Simulation summary

Li2Te7 (space group No. 164) was studied in r²SCAN+D4, where its unit cell volume equals 264.3 Å³ and its number of formula units Z equals 1. Within GGA-PBE, W2Ru2Al11 (space group P-1) is found to have a unit cell volume (15 atoms) of 231.2 Å³ and a volume per atom of 15.41 Å³. Fe4N (space group P63/mmc) was studied in r²SCAN, where its unit cell volume (30 atoms) equals 333.0 Å³. RuZrN2 (space group No. 166) was studied in GGA-PBE, where its unit cell volume (hexagonal axes) equals 128.3 Å³, its number of atoms in the cell equals 12 and its volume per atom equals 10.69 Å³. Within r²SCAN, ZnMoO4 (space group P-1) is found to have a unit cell volume of 517.3 Å³ and a number of formula units Z of 6. LiMg4RhF12 (space group Cmm2) was studied in r²SCAN, where its unit cell volume (Z = 4) equals 787.0 Å³. Within PET-OMAD-S (machine-learned potential), B1 BaS is found to have a unit cell volume (Z = 4) of 255.5 Å³. Within r²SCAN, Co5Fe3 (space group No. 123) is found to have a unit cell volume of 90.40 Å³, a number of formula units Z of 1 and a volume per atom of 11.30 Å³. Within GGA-PBE, rhombohedral YOF (space group No. 166) is found to have a unit cell volume (hexagonal axes) of 242.8 Å³, a number of atoms in the cell of 18 and a volume per atom of 13.49 Å³. Within GGA-PBEsol, Li6TiY2 (space group No. 191) is found to have a unit cell volume (Z = 1) of 193.5 Å³. Al4Mg8Ba (space group No. 139) was studied in r²SCAN, where its unit cell volume equals 582.4 Å³ and its number of atoms in the cell equals 26. Within SevenNet-l3i5 (machine-learned potential), Ta2WVP4 (space group P3m1) is found to have a unit cell volume of 120.9 Å³ and a number of formula units Z of 1. ZnRh2Sr (space group No. 166) was studied in r²SCAN, where its unit cell volume (hexagonal axes, 12 atoms) equals 266.0 Å³. Within PBE+U, Ba2EuInP3 (space group Pnma) is found to have a unit cell volume (28 atoms) of 859.3 Å³. Within rev-vdW-DF2, VZr (space group No. 129) is found to have a unit cell volume of 71.50 Å³ and a number of formula units Z of 2. Within PET-OMat-S (machine-learned potential), Nb2CN (space group No. 38) is found to have a unit cell volume of 289.0 Å³, a number of atoms in the cell of 24 and a volume per atom of 12.04 Å³.